DFT results

Task: estimate the r2SCAN result for hexagonal Zr2VMn3 (space group P6_3/mmc, hexagonal).
Answer: unit cell volume (12 atoms) 198.7 Å³

Q: What does r2SCAN give for monoclinic AuAg2Sn4 (space group C2/m, monoclinic)?
A: The conventional cell volume is 328.2 Å³ and the number of atoms in the cell is 14.

Q: What does r2SCAN give for rhombohedral HgNiF6 (space group R-3m, rhombohedral)?
A: The volume of the conventional unit cell (hexagonal axes, Z = 3) is 277.0 Å³.

Q: What does vdW-DF-cx give for rhombohedral ordered MgSe0.25Te0.75 (space group R3m, rhombohedral)?
A: The cell volume V (hexagonal axes, 24 atoms) is 782.5 Å³.

Q: What does SevenNet-0 (machine-learned potential) give for CrMnCoSi (space group F-43m)?
A: The cell volume V is 180.4 Å³ and the number of atoms in the cell is 16.

Task: estimate the MACE-MPA-0 (machine-learned potential) result for ScCd3AlO6 (space group R3m).
Answer: unit cell volume (hexagonal axes, Z = 3) 454.4 Å³ and volume per atom 13.77 Å³

Q: What does LC-ωPBE+SOC give for monoclinic Tl2SnPbS3 (space group Cm, monoclinic) (remark: doubtful: it relaxed to a cell whose proportions differ from the given one's by over 8%)?
A: The unit cell volume is 396.7 Å³ and the number of formula units Z is 2.

Q: What does PBEsol give for Co3Be2Si (space group P-3m1)?
A: The cell volume is 54.24 Å³ and the number of atoms in the cell is 6.

Q: What does r2SCAN+rVV10 give for monoclinic RbNaCdO2 (space group C2/c, monoclinic)?
A: The conventional cell volume is 353.0 Å³, the number of atoms in the cell is 20 and the volume per atom is 17.65 Å³.

Q: What does PBE+D3(BJ) give for monoclinic ordered BiSbS1.5Te1.5 (space group Cm, monoclinic)?
A: The volume of the unit cell (20 atoms) is 571.2 Å³.

Q: What does HSE06 give for rhombohedral ordered Ba0.5Sr0.5Se0.5S0.5 (space group R3m, rhombohedral)?
A: The cell volume V (hexagonal axes) is 381.7 Å³, the number of atoms in the cell is 12 and the volume per atom is 31.81 Å³.

Task: estimate the PET-OMat-S (machine-learned potential) result for rhombohedral Al6MoO12 (space group R-3, rhombohedral).
Answer: cell volume V (hexagonal axes, 57 atoms) 529.1 Å³

Q: What does r2SCAN give for monoclinic LaBiO4 (space group P2/c, monoclinic)?
A: The unit-cell volume is 179.3 Å³, the number of atoms in the cell is 12 and the volume per atom is 14.94 Å³.

Task: estimate the HSE06 result for orthorhombic CaMgRh2N2 (space group Fmmm, orthorhombic).
Answer: cell volume (Z = 8) 691.1 Å³ and volume per atom 14.40 Å³

Q: What does r2SCAN give for tetragonal Y2TaPt3Si4 (space group P-4m2, tetragonal)?
A: The unit cell volume (10 atoms) is 176.5 Å³.

Task: estimate the LDA result for cubic LiTaO3 (space group Pm-3m, cubic).
Answer: cell volume (5 atoms) 59.16 Å³ and volume per atom 11.83 Å³